First-principles data

HgAsO3 (space group P-31m), gap: HSE06, wavelength: 589, thickness: 500
functional: r²SCAN with spin-orbit coupling, by independent particles and with the shift to HSE06's gap
spread in the absorption edge across light polarizations with SOC: 0.75 eV
absorption coefficient at 589 nm with SOC: 0.00 per μm
maximum theoretical photovoltaic efficiency of a 500 nm thick absorber layer including spin-orbit coupling: 4.9 %
ion-clamped dielectric constant (independent-particle approximation, SOC included): 4.04